Calculated properties

monoclinic Na$_2$TiNi$_2$S$_4$ in C2/m by SevenNet-0 (machine-learned potential) -> volume per atom 16.9 A^3/atom
cubic Rb$_2$LiScF$_6$ in Fm$\bar{3}$m by HSE06 -> computed VBM–CBM gap 9.39 eV
tetragonal BaPt$_2$ZnIn in I$\bar{4}$m2 by r²SCAN -> 5s orbital population per In atom (occupied states) 1.5, E$_F$-referenced center of mass of the occupied In 5s partial DOS -5.78 eV, 5p orbital population per In atom (occupied states) 2.3, E$_F$-referenced center of mass of the occupied In 5p partial DOS -3.49 eV
Be4SiC3N8 in C2 by HSE06+BSE -> binding energy E$_b$ of the lowest-energy direct exciton 0.618 eV, n(589 nm) with excitonic effects 2.036